Simulation summary

magnesium indium selenide [P$\bar{4}$2m] / SCAN / computed band gap E$_g$: 1.52 eV
GaBa$_2$SbO$_6$ [Fm$\bar{3}$m] / HSE06 / computed band gap E$_g$: 2.09 eV
W$_2$CuO$_6$ [P2$_1$/c] / r2SCAN / computed band gap E$_g$: 0.00 eV
V$_3$SIBr$_6$ [Cm] / HSE06 / computed band gap E$_g$: 2.07 eV